First-principles data

MoNi5 (space group P-1) / DFT (r2SCAN) / cell volume (6 atoms) 67.12 Å³
ZnTiO3 (space group Pm-3m) / PET-OMat-S (machine-learned potential) / unit cell volume 56.91 Å³ / number of formula units Z 1 / volume per atom 11.38 Å³
Pd6Co (space group #12) / DFT (PBEsol) / cell volume V (Z = 2) 197.5 Å³
CrIrTe (space group #63) / rVV10 / unit cell volume (12 atoms) 251.0 Å³ / volume per atom 20.91 Å³